Simulation summary

## monoclinic ScZrAu2 (space group Pm, no. 6)
r2SCAN results
average Sc Bader charge: 1.68 e
average Zr Bader charge: 1.73 e
average Au Bader charge: -1.71 e

## monoclinic SrAlSb2 (space group C2/c, no. 15)
r2SCAN+rVV10 results
average Sr Bader charge: 1.43 e
average Al Bader charge: 1.70 e
average Sb Bader charge: -1.56 e

## orthorhombic KGdZnSe3 (space group Cmcm, no. 63)
r2SCAN+rVV10 results
average K Bader charge: 0.83 e
average Gd Bader charge: 1.86 e
average Zn Bader charge: 0.71 e
average Se Bader charge: -1.13 e

## La2PdZn3 (space group Fmmm)
r2SCAN results
average La Bader charge: 1.42 e
average Pd Bader charge: -1.21 e
average Zn Bader charge: -0.54 e

## cubic CaCu3Ni4O12 (space group Im-3, no. 204)
r2SCAN+U results
average Ca Bader charge: 1.62 e
average Cu Bader charge: 1.32 e
average Ni Bader charge: 1.51 e
average O Bader charge: -0.97 e

## tetragonal LaAgIn6 (space group P4/mmm, no. 123)
r2SCAN results
average La Bader charge: 1.46 e
average Ag Bader charge: -0.53 e
average In Bader charge: -0.16 e

## cubic EuPtSi (space group P213, no. 198)
r2SCAN results
average Eu Bader charge: 1.38 e
average Pt Bader charge: -2.23 e
average Si Bader charge: 0.84 e

## Sc3AgGa5 (space group P-62m)
r2SCAN results
average Sc Bader charge: 1.48 e
average Ag Bader charge: -0.95 e
average Ga Bader charge: -0.70 e

## trigonal Cu2FeGaO4 (space group P-3m1, no. 164)
r2SCAN+U results
average Cu Bader charge: 0.60 e
average Fe Bader charge: 1.90 e
average Ga Bader charge: 1.99 e
average O Bader charge: -1.27 e

## orthorhombic Rb3BrCl2 (space group Immm, no. 71)
r2SCAN+rVV10 results
average Rb Bader charge: 0.85 e
average Br Bader charge: -0.83 e
average Cl Bader charge: -0.86 e

## tetragonal Ta5Mo4Rh (space group P4/mmm, no. 123)
r2SCAN results
average Ta Bader charge: 0.71 e
average Mo Bader charge: -0.57 e
average Rh Bader charge: -1.28 e

## tetragonal LiAlPo2 (space group I-42d, no. 122)
r2SCAN+rVV10 results
average Li Bader charge: 0.87 e
average Al Bader charge: 1.81 e
average Po Bader charge: -1.34 e

## monoclinic CuCr(PO4)2 (space group P21/m, no. 11)
r2SCAN+U results
average Cu Bader charge: 1.36 e
average Cr Bader charge: 2.14 e
average P Bader charge: 3.87 e
average O Bader charge: -1.41 e

## ScZr5P6 (space group C2/m)
r2SCAN results
average Sc Bader charge: 1.65 e
average Zr Bader charge: 1.77 e
average P Bader charge: -1.75 e

## tetragonal MnGe2 (space group I4/mcm, no. 140)
r2SCAN results
average Mn Bader charge: 0.34 e
average Ge Bader charge: -0.17 e

## orthorhombic Mn5Sn (space group Cmmm, no. 65)
r2SCAN results
average Mn Bader charge: 0.16 e
average Sn Bader charge: -0.79 e

## tetragonal Pd14AgBi (space group P4/mmm, no. 123)
r2SCAN results
average Pd Bader charge: -0.06 e
average Ag Bader charge: 0.15 e
average Bi Bader charge: 0.75 e

## MgHg3Br8 (space group R-3m)
r2SCAN+rVV10 results
average Mg Bader charge: 1.71 e
average Hg Bader charge: 0.77 e
average Br Bader charge: -0.50 e

## orthorhombic Ca8Rh3Ag2 (space group Cmmm, no. 65)
r2SCAN results
average Ca Bader charge: 1.24 e
average Rh Bader charge: -2.10 e
average Ag Bader charge: -1.81 e

## InSn (space group P4/mmm)
r2SCAN results
average In Bader charge: 0.08 e
average Sn Bader charge: -0.08 e

## orthorhombic V4GaC2 (space group Cmcm, no. 63)
r2SCAN results
average V Bader charge: 1.16 e
average Ga Bader charge: -1.02 e
average C Bader charge: -1.81 e

## monoclinic Ca2Mn2O5 (space group Cm, no. 8)
r2SCAN+U results
average Ca Bader charge: 1.59 e
average Mn Bader charge: 1.73 e
average O Bader charge: -1.33 e

## tetragonal YAsSe (space group P4/nmm, no. 129)
r2SCAN results
average Y Bader charge: 1.88 e
average As Bader charge: -0.59 e
average Se Bader charge: -1.29 e

## CsLiAc2Se4 (space group Cmcm)
r2SCAN+rVV10 results
average Cs Bader charge: 0.79 e
average Li Bader charge: 0.88 e
average Ac Bader charge: 2.00 e
average Se Bader charge: -1.42 e

## orthorhombic ZrCo5Ga7 (space group Imm2, no. 44)
r2SCAN results
average Zr Bader charge: 1.56 e
average Co Bader charge: -0.29 e
average Ga Bader charge: -0.02 e

## orthorhombic zinc metagermanate (ZnGeO3) (space group Amm2, no. 38)
r2SCAN results
average Zn Bader charge: 1.41 e
average Ge Bader charge: 2.46 e
average O Bader charge: -1.29 e

## Ba2Pd2Sn (space group Fdd2)
r2SCAN results
average Ba Bader charge: 1.19 e
average Pd Bader charge: -0.93 e
average Sn Bader charge: -0.51 e

## orthorhombic MoFeB2 (space group Amm2, no. 38)
r2SCAN results
average Mo Bader charge: 0.82 e
average Fe Bader charge: 0.53 e
average B Bader charge: -0.67 e

## hexagonal YPd3Zn2 (space group P63/mmc, no. 194)
r2SCAN results
average Y Bader charge: 1.81 e
average Pd Bader charge: -0.79 e
average Zn Bader charge: 0.28 e

## CaPd4Sn6 (space group I-42m)
r2SCAN results
average Ca Bader charge: 1.42 e
average Pd Bader charge: -0.75 e
average Sn Bader charge: 0.27 e

## C17H11AuClN5Pt (space group Cmc21)
r2SCAN+rVV10 results
average Pt Bader charge: 0.82 e
average Au Bader charge: 0.50 e
average C Bader charge: 0.27 e
average N Bader charge: -1.34 e
average H Bader charge: 0.12 e
average Cl Bader charge: -0.56 e

## triclinic AuI7 (space group P-1, no. 2)
r2SCAN+rVV10 results
average Au Bader charge: 0.13 e
average I Bader charge: -0.02 e